H6 O6 Sr2 Zn1 (space group P2_1/c) was studied in r²SCAN, where its energy of formation equals -1.76 eV per atom.

Ir2 Mg1 Ni1 (space group Cm) was studied in r²SCAN, where its energy of formation equals -0.14 eV per atom.

Within r2SCAN+rVV10, C14H16N2 (space group P2_1/c) is found to have an energy of formation of -0.05 eV per atom.

The random-alloy phase of ScGe1−xSix (x = 0.5) (space group Cmcm) was studied in r²SCAN, where its energy of formation equals -0.88 eV per atom.

Ca2Mg(PO4)2·2H2O (space group P-1) was studied in r²SCAN, where its energy of formation equals -2.44 eV per atom.

C16H15NO3S2 (space group P-1) was studied in r2SCAN+rVV10, where its energy of formation equals -0.14 eV per atom.

Cr1 In5 Sr1 (space group P4/mmm) was studied in r²SCAN, where its energy of formation equals -0.21 eV per atom.

Li3 S8 Sc3 Si1 (space group R-3m) was studied in r²SCAN, where its energy of formation equals -1.71 eV per atom.

Ca2 Ir1 Si1 (space group Amm2) was studied in r²SCAN, where its energy of formation equals -0.64 eV per atom.

Al1 Ca1 O4 Y1 (space group I4mm) was studied in r²SCAN, where its energy of formation equals -3.50 eV per atom.

LiSrAs (space group P4/nmm) was studied in RPA@r2SCAN, where its energy of formation equals -1.18 eV per atom.

Pb2Si2CGe3 (space group Cmm2) was studied in PET-OMAD-S (machine-learned potential), where its energy of formation equals 0.44 eV per atom.

Within r²SCAN, Rh1 Sn15 Sr32 (space group Im-3m) is found to have an energy of formation of -0.68 eV per atom.

Within r²SCAN, C2 Nb4 P1 S1 (space group P-6m2) is found to have an energy of formation of -0.91 eV per atom.

Within r2SCAN+rVV10, Ge4SeS3 (space group P-1) is found to have an energy of formation of -0.26 eV per atom.

Be3 Hg1 Se3 Te1 (space group P3m1) was studied in AM05 (remark: doubtful: it includes the strain energy of another functional's geometry), where its energy of formation equals -0.42 eV per atom.

Au1 Bi2 Se1 (space group R-3m) was studied in r2SCAN+rVV10, where its energy of formation equals -0.10 eV per atom.

Ge1 In1 Te3 (space group P-31m) was studied in r2SCAN+rVV10, where its energy of formation equals -0.27 eV per atom.

Within r²SCAN, AgRhO3 (space group R-3) is found to have an energy of formation of -0.56 eV per atom.

Within r²SCAN, Ga10 Ge13 Sr4 (space group I-43m) is found to have an energy of formation of -0.32 eV per atom.

Within r²SCAN, As3 Ca2 Rh4 Sc1 (space group P-4m2) is found to have an energy of formation of -0.97 eV per atom.

Hg1 I2 (space group Ibam) was studied in HSE06+D3, where its energy of formation equals -0.32 eV per atom. Experiment gives Hg1 I2 (β (yellow, monoclinic)) a formation enthalpy of -102.9 kJ/mol (298.15 K).

FeCo4Pt (space group P6/mmm) was studied in r2SCAN+rVV10, where its energy of formation equals -0.07 eV per atom.

Ag2 In1 Mn1 Se4 (space group I-4) was studied in r2SCAN+rVV10, where its energy of formation equals -0.46 eV per atom.